We ran r²SCAN+D3(BJ) on C1 O1 S1 [R3m] (at 8 GPa) and found that its calculated VBM–CBM gap is 4.16 eV.